DFT results

Task: estimate the GFN1-xTB (tight binding) result for dhcp Pd.
Answer: volume of the unit cell (4 atoms) 63.47 Å³ and volume per atom 15.87 Å³

Task: estimate the rVV10 result for ordered NbS1.25Se0.75 (#8).
Answer: cell volume 512.0 Å³ and number of atoms in the cell 24